Calculated properties

formula; space group; system; theory; remark; result
Ta2Ir; I4/mmm; -; vdW-DF-C09; -; "average DOS within approximately ±0.2 eV of the Fermi level 0.934 states/eV per atom; mean Fermi speed 3.788 10⁵ m/s"
orthorhombic BaSrNi2Ru2Ge4; C222, No. 21; -; r2SCAN; -; average DOS within approximately ±0.2 eV of the Fermi level 0.318 states/eV per atom
orthorhombic Nb5Te (010); Cmmm, No. 65; 6.9 Å thick layer; r2SCAN; -; average DOS within approximately ±0.2 eV of the Fermi level 1.061 states/eV per atom
tetragonal HfNi5Al4; P4/mmm, No. 123; -; HISS+SOC; -; average DOS within approximately ±0.2 eV of the Fermi level 0.371 states/eV per atom
trigonal Mg3Y2Au4 (10-10); P-3m1, No. 164; 8.2 Å thick layer; MS0; doubtful: the cells may differ in a second way, such as a distortion that only some of them made, so their differences needn't come from the stated change; average DOS within approximately ±0.2 eV of the Fermi level 0.581 states/eV per atom
Hg7Cu; I4/mmm; -; vdW-DF3-opt2; -; average DOS within approximately ±0.2 eV of the Fermi level 0.302 states/eV per atom
ZrTa2C3; I4/mmm; (001) surface, 13.5 Å film; PBEsol; -; average DOS within approximately ±0.2 eV of the Fermi level 0.343 states/eV per atom
orthorhombic ScRu2RhB2; Cmmm, No. 65; -; BLYP; -; average DOS within approximately ±0.2 eV of the Fermi level 0.622 states/eV per atom
NaCu3S2; R-3m; -; r2SCAN; -; average DOS within approximately ±0.2 eV of the Fermi level 0.066 states/eV per atom
orthorhombic PtCo2; Cmcm, No. 63; -; WC; -; "average DOS within approximately ±0.2 eV of the Fermi level 1.008 states/eV per atom; spin polarization near the Fermi level -69.32 %; largest single-site spin moment (m_max) 1.824 μ_B"
cubic TiMnCoGa; F-43m, No. 216; biaxial ε∥ = -1.6%, (001) plane; PBEsol+SOC; -; "average DOS within approximately ±0.2 eV of the Fermi level 1.050 states/eV per atom; largest single-site spin moment (m_max) 0.895 μ_B; largest magnitude of the atomic orbital moment μL 0.042 μ_B"
tetragonal Zr7Au; P4/mmm, No. 123; -; LAK; -; average DOS within approximately ±0.2 eV of the Fermi level 1.246 states/eV per atom